Calculated properties

Task: estimate the r²SCAN+rVV10 result for La3AlCrSe7 in #1.
Answer: mean on site force constant (La) 103 N/m, mean on site force constant (Al) 181 N/m, mean on site force constant (Cr) 90 N/m and mean on site force constant (Se) 101 N/m

Q: What does r²SCAN+rVV10 give for Sr3Y2UP6 in #12?
A: The mean on site force constant (Sr) is 87 N/m, the mean on site force constant (Y) is 124 N/m, the mean on site force constant (U) is 248 N/m and the mean on site force constant (P) is 109 N/m.

Task: estimate the r²SCAN+rVV10 result for BaAs2P in C2/m.
Answer: mean on site force constant (Ba) 61 N/m, mean on site force constant (As) 126 N/m and mean on site force constant (P) 172 N/m

Task: estimate the r²SCAN+rVV10 result for CdZn4Te5 in #156.
Answer: mean on site force constant (Cd) 93 N/m, mean on site force constant (Zn) 84 N/m and mean on site force constant (Te) 119 N/m

Task: estimate the r2SCAN result for AgPtIrO6 in #163.
Answer: mean on site force constant (Ag) 104 N/m, mean on site force constant (Pt) 629 N/m, mean on site force constant (Ir) 647 N/m and mean on site force constant (O) 218 N/m

Q: What does r²SCAN+rVV10 give for BaZnOTe in #186?
A: The mean on site force constant (Ba) is 91 N/m, the mean on site force constant (Zn) is 124 N/m, the mean on site force constant (O) is 130 N/m and the mean on site force constant (Te) is 92 N/m.

Task: estimate the r2SCAN result for Ca3BN3 in #123.
Answer: mean on site force constant (Ca) 127 N/m, mean on site force constant (B) 560 N/m and mean on site force constant (N) 267 N/m